First-principles data

Compound  Space group  Method  Result  lab value
Al2 Pb1 S4  I422, tetragonal  DFT (r2SCAN)  rigidity modulus 24 GPa; elastic modulus 60 GPa  -
lithium tantalate  R-3c, rhombohedral  r²SCAN+U  rigidity modulus 112 GPa; elastic modulus 273 GPa  LiTaO3 (R3c): Young's modulus 200 GPa (approximate value); LiTaO3 (trigonal, R3c): shear modulus 92.02 GPa (298 K, Hill average of measured adiabatic single-crystal elastic constants)
Mo3Zn2N  P4132  DFT (r2SCAN)  rigidity modulus 112 GPa; elastic modulus 292 GPa  -
Ge6 Sc5 Zr5  Amm2, orthorhombic  DFT (r2SCAN)  rigidity modulus 79.4 GPa; elastic modulus 192 GPa; Poisson ratio 0.21; density ρ 5.88 g/cc; bulk modulus −V(∂P/∂V) 110 GPa; Ranganathan–Ostoja-Starzewski anisotropy index 0.11  -
C3 Si1  Pnnm, orthorhombic  r²SCAN+rVV10  rigidity modulus 134 GPa; elastic modulus 337 GPa  -
Cd1 Mo1 Zr2  Fm-3m, cubic  DFT (r2SCAN)  rigidity modulus 30 GPa; elastic modulus 83 GPa  -
cubic cesium antimonide  -  r²SCAN+rVV10  rigidity modulus 5.7 GPa; elastic modulus 15.1 GPa; Poisson ratio 0.31; density ρ 4.61 g/cc; bulk modulus −V(∂P/∂V) 13.4 GPa; Ranganathan–Ostoja-Starzewski anisotropy index 8.5  density 4.4 g/cm³ (cubic)
Cs1 O6 Se2 Tl3  P-3, trigonal  DFT (r2SCAN)  rigidity modulus 6.5 GPa; elastic modulus 18.1 GPa; Poisson ratio 0.39; density ρ 6.42 g/cc; bulk modulus −V(∂P/∂V) 25.9 GPa; Ranganathan–Ostoja-Starzewski anisotropy index 1.1  -